- P-3m1 TiTe2(0001) on Pnma Ni2Si(001): r2SCAN+rVV10 ideal work of separation (W_sep) 1.12 J/m², minimum distance across the interface d_min 2.44 Å, CPD 0.205 eV
- film of tetragonal ZrSiO₄ (100) on tetragonal BaS₃ (100): r2SCAN+rVV10 ideal work of separation (W_sep) 0.59 J/m², minimum distance across the interface d_min 2.43 Å, potential step due to the interface dipole -0.12 eV
- two-layer LiNH₃I: r2SCAN+rVV10 work of adhesion (Wad) 0.291 J/m², ks 12.0 GPa/nm, z_min(upper-layer nuclei) − z_max(lower-layer nuclei) 0.789 Å
- film of trigonal SrZn₂P₂ (0001) on orthorhombic V₂MoO₈ (010): r2SCAN+rVV10 ideal work of separation (W_sep) 0.96 J/m², minimum distance across the interface d_min 2.04 Å
- film of tetragonal AuI (001) on tetragonal SrHBr (001): r2SCAN+rVV10 ideal work of separation (W_sep) 0.23 J/m², minimum distance across the interface d_min 3.98 Å, potential step due to the interface dipole -0.56 eV
- Fm-3m SnTe(100) on P-421m BaS3(001): r2SCAN+rVV10 ideal work of separation (W_sep) 0.60 J/m², minimum distance across the interface d_min 2.46 Å, potential step due to the interface dipole -1.13 eV
- film of cubic TiN (100) on hexagonal Ti (0001), coincidence cell 2: r2SCAN+rVV10 ideal work of separation (W_sep) 3.37 J/m², minimum distance across the interface d_min 2.05 Å, CPD -1.82 eV
- I4/mcm W2B(101) on I4/mmm ZrH2(101): r2SCAN+rVV10 ideal work of separation (W_sep) 3.82 J/m², minimum distance across the interface d_min 1.86 Å, CPD 0.606 eV
- I4/mmm Ba2ZrS4(001) on P-4m2 AlInAs2(100) [zincblende (110)], fit 2: r2SCAN+rVV10 ideal work of separation (W_sep) 0.572 J/m², minimum distance across the interface d_min 2.23 Å, potential step due to the interface dipole -1.75 eV
- film of tetragonal AlInAs₂ (001) [zincblende (100)] on cubic ZnS (100): r2SCAN+rVV10 ideal work of separation (W_sep) 0.608 J/m², minimum distance across the interface d_min 2.43 Å, potential step due to the interface dipole -0.275 eV
- film of trigonal Pr₂O₂S (011̄1) on cubic LiCl (100): r2SCAN+rVV10 ideal work of separation (W_sep) 0.503 J/m², minimum distance across the interface d_min 1.87 Å, potential step due to the interface dipole -0.423 eV
- film of orthorhombic BaZnOS (010) on rhombohedral AlF₃ (112̄0): r2SCAN+rVV10 ideal work of separation (W_sep) 0.69 J/m², minimum distance across the interface d_min 2.48 Å, potential step due to the interface dipole -1.23 eV
- film of tetragonal CuAl₂ (110) on tetragonal FePt (101): r2SCAN+rVV10 ideal work of separation (W_sep) 3.58 J/m², minimum distance across the interface d_min 2.46 Å, CPD -0.344 eV
- film of rhombohedral LiPb (112̄0) on cubic MgO (100): r2SCAN+rVV10 (remark: this method failed a lab check: work of separation) ideal work of separation (W_sep) 0.540 J/m²
- Au (111)/BaF₂ (110) interface: r2SCAN+rVV10 (remark: this method failed a lab check: a work of adhesion's change between two substrates) separation work 0.40 J/m², metal–substrate work of adhesion Wa (not exceeding 2σ_metal) 0.40 J/m², Young–Dupré contact angle 133 deg
- film of trigonal Ge₂Sb₂Te₅ (0001) on monoclinic GdNbO₄ (010): r2SCAN+rVV10 ideal work of separation (W_sep) 0.35 J/m², minimum distance across the interface d_min 3.14 Å, potential step due to the interface dipole -0.19 eV
- film of cubic MgAg (110) on monoclinic V₂O₅ (001): r2SCAN+rVV10 (remark: this method failed a lab check: work of separation) ideal work of separation (W_sep) 2.05 J/m²
- film of cubic Cu (100) on cubic FeNi₃ (100), coincidence cell 2: r2SCAN+rVV10 ideal work of separation (W_sep) 4.81 J/m², minimum distance across the interface d_min 2.50 Å, CPD -0.184 eV
- film of hexagonal Ti₂GaN (0001) on orthorhombic Cu₃Al (100): r2SCAN+rVV10 ideal work of separation (W_sep) 4.25 J/m², minimum distance across the interface d_min 2.49 Å, CPD -0.0710 eV
- film of orthorhombic Mg₂PN₃ (100) on orthorhombic Bi₂MoO₆ (120): r2SCAN+rVV10 ideal work of separation (W_sep) 1.19 J/m², minimum distance across the interface d_min 1.90 Å, potential step due to the interface dipole -1.62 eV
- film of cubic LiI (100) on cubic ZrO₂ (111): r2SCAN+rVV10 ideal work of separation (W_sep) 0.34 J/m², minimum distance across the interface d_min 2.00 Å, potential step due to the interface dipole 0.71 eV
- film of hexagonal Ti₃Se₄ (101̄0) on cubic Al (111): r2SCAN+rVV10 ideal work of separation (W_sep) 1.38 J/m², minimum distance across the interface d_min 2.66 Å, CPD -0.473 eV
- film of hexagonal Ti₂AlC (0001) on trigonal NiTe₂ (0001): r2SCAN+rVV10 ideal work of separation (W_sep) 2.92 J/m², minimum distance across the interface d_min 2.62 Å, CPD 0.03 eV
- film of tetragonal InGaP₂ (112) [zincblende (110)] on hexagonal GaN (112̄0): r2SCAN+rVV10 ideal work of separation (W_sep) 1.31 J/m², minimum distance across the interface d_min 1.78 Å, potential step due to the interface dipole 0.21 eV